{"formula": "SnWO4", "sg": "Cmmm", "xc": "r²SCAN", "Sn 5s PDOS per atom integrated over occupied states": 0.6, "normalized first moment of the occupied Sn 5s projected density of states about the VBM [eV]": -9.75, "Sn 5p PDOS per atom integrated over occupied states": 0.8, "normalized first moment of the occupied Sn 5p projected density of states about the VBM [eV]": -7.74, "W 5d PDOS per atom integrated over occupied states": 3.7, "normalized first moment of the occupied W 5d projected density of states about the VBM [eV]": -4.87}
{"formula": "HfRu2RhB", "sg": "P4/mmm", "xc": "r²SCAN", "B 2p PDOS per atom integrated over occupied states": 2.4, "EF-referenced center of mass of the occupied B 2p partial DOS [eV]": -4.73}
{"formula": "Cs2FeF5", "sg": "P4/mmm", "xc": "r²SCAN+U", "Cs 5p PDOS per atom integrated over occupied states": 6.0, "normalized first moment of the occupied Cs 5p projected density of states about the VBM [eV]": -5.38, "Fe 3d PDOS per atom integrated over occupied states": 5.5, "normalized first moment of the occupied Fe 3d projected density of states about the VBM [eV]": -5.23, "F 2p PDOS per atom integrated over occupied states": 5.7, "normalized first moment of the occupied F 2p projected density of states about the VBM [eV]": -2.11}
{"formula": "CuGaAlO4", "sg": "P4122", "xc": "r²SCAN+U", "Al 3p PDOS per atom integrated over occupied states": 0.6, "normalized first moment of the occupied Al 3p projected density of states about the VBM [eV]": -4.66, "O 2p PDOS per atom integrated over occupied states": 5.1, "normalized first moment of the occupied O 2p projected density of states about the VBM [eV]": -3.44}
{"formula": "CsTl2AgCl4", "sg": "Cmcm", "xc": "r²SCAN+rVV10", "Cs 5p PDOS per atom integrated over occupied states": 6.0, "normalized first moment of the occupied Cs 5p projected density of states about the VBM [eV]": -7.34, "Tl 6s PDOS per atom integrated over occupied states": 1.9, "normalized first moment of the occupied Tl 6s projected density of states about the VBM [eV]": -3.40, "Tl 6p PDOS per atom integrated over occupied states": 0.8, "Ag 4d PDOS per atom integrated over occupied states": 9.9}
{"formula": "Sr2InMoO6", "sg": "I4/mmm", "xc": "r²SCAN+U", "O 2p PDOS per atom integrated over occupied states": 5.1, "normalized first moment of the occupied O 2p projected density of states about the VBM [eV]": -3.68}
{"formula": "CsBa2Co2F11", "sg": "I-4m2", "xc": "r²SCAN+U", "F 2p PDOS per atom integrated over occupied states": 5.7, "normalized first moment of the occupied F 2p projected density of states about the VBM [eV]": -1.94}
{"formula": "C8H18N8O4S2", "sg": "P21/c", "xc": "r²SCAN+rVV10", "C 2p PDOS per atom integrated over occupied states": 2.1, "normalized first moment of the occupied C 2p projected density of states about the VBM [eV]": -5.72, "H 1s PDOS per atom integrated over occupied states": 0.5, "normalized first moment of the occupied H 1s projected density of states about the VBM [eV]": -7.17, "O 2p PDOS per atom integrated over occupied states": 4.7, "normalized first moment of the occupied O 2p projected density of states about the VBM [eV]": -3.07}